DFT results

DFT (r2SCAN) predicts that AgBiS₂ (space group #156) has a density of 6.42 g cm⁻³, an energy relative to competing phases of 9 meV/atom and a cohesive energy (E_coh) of 3.08 eV atom⁻¹. Measurements on AgBiS2 (matildite, P-3m1) find a density of 6.9 g/cm³ (specific gravity of mineral).
r2SCAN+rVV10 predicts that MgBe₄Se₅ (space group #4) has a density of 4.05 g cm⁻³, an energy relative to competing phases of 40 meV/atom and a cohesive energy (E_coh) of 4.10 eV atom⁻¹.